- rhombohedral B4 In1 N2 P3 [R3m, no. 160]: rev-vdW-DF2 cell volume (hexagonal axes) 338.2 Å³, number of formula units Z 3
- trigonal Ag1 Hf2 N3 [P3̄m1, no. 164]: GGA-PBEsol cell volume 75.32 Å³, number of atoms in the cell 6
- monoclinic As1 La4 Pb1 Te2 [P2/m, no. 10]: r²SCAN cell volume 271.4 Å³, number of atoms in the cell 8, volume per atom 33.93 Å³
- Zn2STe [P-4m2]: GGA-PBEsol cell volume (4 atoms) 93.00 Å³
- hexagonal Ni1 Sm8 Zn3 [P6₃mc, no. 186]: GGA-PBE cell volume (Z = 2) 640.8 Å³
- monoclinic As4 Ba2 Co3 Fe1 [Cm, no. 8]: r²SCAN cell volume 410.2 Å³, number of formula units Z 2, volume per atom 20.51 Å³
- tetragonal Hf1 Ru3 Ti2 [P4/mmm, no. 123]: HSE cell volume 90.79 Å³, number of atoms in the cell 6
- tetragonal Al1 Be1 Ir1 Zr1 [P4̄2m, no. 111]: PET-OMat-S (machine-learned potential) cell volume (Z = 4) 244.4 Å³
- LiEu2GaSn2 [P3m1]: r2SCAN+rVV10 cell volume 152.8 Å³, number of atoms in the cell 6
- orthorhombic Fe1 P2 V1 [Pmn2₁, no. 31]: r²SCAN cell volume (Z = 2) 102.6 Å³
- rhombohedral F6 Li1 P1 [R3̄, no. 148]: GGA-PBE cell volume (hexagonal axes, 24 atoms) 289.2 Å³
- tetragonal Br2 Ca3 I1 Sb1 [P4/mmm, no. 123]: SevenNet-0 (machine-learned potential) cell volume 243.6 Å³, number of formula units Z 1